Crystal, Space group, Case, Theory, Remark, Result
ordered LaAg2Ga0.5Al1.5, "P-4m2, No. 115", -, r²SCAN, -, ρλ along the worst axis 20.2 ×10⁻¹⁶ Ω m²
ordered Hf0.5Zr0.5S0.75Se1.25, "Pm, No. 6", -, HSE06+D3(BJ), -, calculated max. energy gap near EF 1.090 eV; calculated energy gap between occupied and unoccupied states 1.090 eV
ThSiO4, P21/c, electrons, r2SCAN with spin–orbit coupling, "The electrons are so heavy that they may hop rather than move in bands, which the calculation assumes", thermopower at 600 K for a doping level of 1e+18 cm⁻³ -831 μV/K; thermopower at 600 K for a doping level of 1e+19 cm⁻³ -632 μV/K; thermopower at 600 K for a doping level of 1e+20 cm⁻³ -434 μV/K; thermopower at 600 K for a doping level of 1e+21 cm⁻³ -234 μV/K
YSc4Mg, P4/mmm, -, r²SCAN, -, μ_Y -0.48 Bohr magnetons